- manganese carbide Mn2C [Pnnm]: r2SCAN meta-GGA unit-cell volume (Z = 2) 63.36 Å³
- cadmium zinc oxide CdZnO2 [Pmc21]: PET-OMAD-S (machine-learned potential) unit-cell volume 110.5 Å³, number of formula units Z 2
- SrAg2S2 [I41/amd]: SevenNet-0 (machine-learned potential) unit-cell volume (20 atoms) 492.3 Å³, volume per atom 24.61 Å³
- Ir3Zn2Ga [Cmmm]: r2SCAN meta-GGA unit-cell volume 326.2 Å³, number of formula units Z 4
- SbP [C2/m]: r2SCAN meta-GGA unit-cell volume (8 atoms) 222.3 Å³, volume per atom 27.78 Å³
- uranium zirconium carbide UZr3C4 [P2/c]: r2SCAN meta-GGA unit-cell volume 218.4 Å³, number of atoms in the cell 16
- MoSSe [P-3m1]: GFN1-xTB (tight binding) (remark: doubtful: it relaxed to a cell whose proportions differ from the given one's by over 8%) unit-cell volume (Z = 2) 114.7 Å³
- C19H14FN3O3 [P-1]: r2SCAN+rVV10 unit-cell volume 794.4 Å³, number of formula units Z 2